First-principles data

Calculations on beta-palladium hydride with WC yield a volume of the conventional unit cell (8 atoms) of 67.98 Å³.
With LDA, we obtain for Ag3CuSe2 (R32, rhombohedral) a volume of the conventional unit cell (hexagonal axes) of 351.2 Å³ and a number of atoms in the cell of 18.
Calculations on Sr5CaO6 (C2/m, monoclinic) with GGA-PBEsol yield a volume of the conventional unit cell of 390.2 Å³ and a number of formula units Z of 2.
Calculations on TiZrTa2Ge2 (I4mm, tetragonal) with r²SCAN yield a volume of the conventional unit cell of 214.5 Å³ and a number of formula units Z of 2.
With r2SCAN+U, we obtain for Ba2FeReO6 (I4/mmm, tetragonal) a volume of the conventional unit cell (20 atoms) of 268.2 Å³ and a volume per atom of 13.41 Å³.
With r2SCAN+rVV10, we obtain for bromine trifluoride (Cmc21, orthorhombic) a volume of the conventional unit cell of 238.6 Å³ and a number of formula units Z of 4.
Calculations on Ag2HgGeS3Te (Cm) with r2SCAN+D3(BJ) yield a volume of the conventional unit cell of 390.6 Å³, a number of atoms in the cell of 16 and a volume per atom of 24.41 Å³.
Calculations on Fe3Mn (R-3m, rhombohedral) with MEAM (force field) yield a volume of the conventional unit cell (hexagonal axes, Z = 3) of 142.4 Å³.
Calculations on Sr3MnFeO7 (I4mm) with r²SCAN yield a volume of the conventional unit cell (Z = 2) of 292.1 Å³.
With PET-MAD-S 1.6 (machine-learned potential), we obtain for ordered MoSi0.5Ge1.5 (Amm2, orthorhombic) a volume of the conventional unit cell (12 atoms) of 174.8 Å³.
Calculations on MgTe2O5 (Pbcn, orthorhombic) with HSEsol yield a volume of the conventional unit cell (Z = 4) of 452.5 Å³ and a volume per atom of 14.14 Å³.
Calculations on Tl2U3TiO12 (R-3m) with r²SCAN yield a volume of the conventional unit cell (hexagonal axes) of 960.7 Å³ and a number of formula units Z of 3.
Calculations on RbSb4F13 (I4/m, tetragonal) with r2SCAN+rVV10 yield a volume of the conventional unit cell of 569.5 Å³ and a number of atoms in the cell of 36.
Calculations on Fe7Co (R-3m, rhombohedral) with r²SCAN yield a volume of the conventional unit cell (hexagonal axes) of 277.7 Å³ and a number of atoms in the cell of 24.
Calculations on Cu8Al2Si (C2/m, monoclinic) with r²SCAN yield a volume of the conventional unit cell of 263.8 Å³ and a number of atoms in the cell of 22.
With LDA, we obtain for PbMgSn2S4 (Cmmm, orthorhombic) a volume of the conventional unit cell (16 atoms) of 359.5 Å³.
Calculations on TiPtS2Se2 (P-3m1, trigonal) with rev-vdW-DF2 yield a volume of the conventional unit cell (Z = 2) of 241.5 Å³.
Calculations on Ga2NSb (P3m1) with optB88-vdW yield a volume of the conventional unit cell (Z = 1) of 79.43 Å³.
Calculations on NaCePo2 (R-3m, rhombohedral) with r2SCAN+rVV10 yield a volume of the conventional unit cell (hexagonal axes, 12 atoms) of 428.6 Å³ and a volume per atom of 35.72 Å³.
Calculations on Mg6AgGa2 (P-62m, hexagonal) with GGA-PBEsol yield a volume of the conventional unit cell (Z = 1) of 175.9 Å³.
With rVV10, we obtain for ordered ScSbSe1.5Te1.5 (Cm, monoclinic) a volume of the conventional unit cell of 585.4 Å³ and a number of atoms in the cell of 20.
Calculations on NbOBr2Cl (C2, monoclinic) with r2SCAN+rVV10 yield a volume of the conventional unit cell (20 atoms) of 503.2 Å³.
With r²SCAN, we obtain for W2HfTiSi2Ge6 (C2, monoclinic) a volume of the conventional unit cell of 372.7 Å³ and a number of formula units Z of 2.
Calculations on Sc2CuZnSi4 (P-4m2, tetragonal) with GGA-PBEsol yield a volume of the conventional unit cell (8 atoms) of 121.3 Å³ and a volume per atom of 15.16 Å³.